DFT results

At the DFT-PBE level, Cl6Cs3Mn (P21/c) shows a net magnetisation per formula unit of 0.00 μB.

At the r²SCAN+rVV10 level, AsLaMnO (Cmcm) shows a net magnetisation per formula unit of 0.00 μB.